crystal  symmetry  functional  result
RbCrP$_2$Se$_2$S$_5$  C2  r²SCAN+rVV10  distance to the next valence band of its spin 0.19 eV
intermetallic Cr$_8$Rh  I4/mmm  DFT (r2SCAN)  magnetic moment 0.00 μB per atom